Calculated properties

* rhombohedral Sr₆CaZr(BO₃)₆ (space group R-3): DFT-r2SCAN n-type DOS effective mass 6.2 m₀, effective density of states in the conduction band at 300 K 3.8e+20 cm⁻³, energy separation between the two lowest conduction bands 0.01 eV, mh* 8.6 m₀, hole DOS mass mdh 17 m₀, Nv at 300 K 1.7e+21 cm⁻³
* triclinic BaAg(SeO₄)₂ (space group P-1): DFT-r2SCAN n-type DOS effective mass 15 m₀, effective density of states in the conduction band at 300 K 1.5e+21 cm⁻³, gap to the next-higher conduction band in the same spin channel 2.57 eV, mh* 6.1 m₀, hole DOS mass mdh 7.5 m₀, Nv at 300 K 5.2e+20 cm⁻³
* cubic La₃Sc₅O₁₂ (space group Ia-3d): DFT-r2SCAN n-type DOS effective mass 0.95 m₀, effective density of states in the conduction band at 300 K 2.3e+19 cm⁻³, energy separation between the two lowest conduction bands 0.68 eV, mh* 2.3 m₀, hole DOS mass mdh 2.2 m₀, Nv at 300 K 8e+19 cm⁻³
* monoclinic KPdF₅ (space group C2/c): DFT-r2SCAN n-type DOS effective mass 5.6 m₀, effective density of states in the conduction band at 300 K 3.3e+20 cm⁻³, energy separation between the two lowest conduction bands 1.46 eV, mh* 23 m₀, hole DOS mass mdh 15 m₀, Nv at 300 K 1.5e+21 cm⁻³
* cubic Fr₂GdAgCl₆ (space group Fm-3m): r2SCAN+rVV10 n-type DOS effective mass 26 m₀, effective density of states in the conduction band at 300 K 3.3e+21 cm⁻³, gap to the next-higher conduction band in the same spin channel 0.06 eV, ΔE from CBM to opposite-spin CBM 1.00 eV, mh* 1.1 m₀, hole DOS mass mdh 6.0 m₀
* C6H4BrClO (space group P21/c): r2SCAN+rVV10 n-type DOS effective mass 3.5 m₀, effective density of states in the conduction band at 300 K 1.7e+20 cm⁻³, energy separation between the two lowest conduction bands 0.00 eV, mh* 4.1 m₀, hole DOS mass mdh 4.4 m₀, Nv at 300 K 2.3e+20 cm⁻³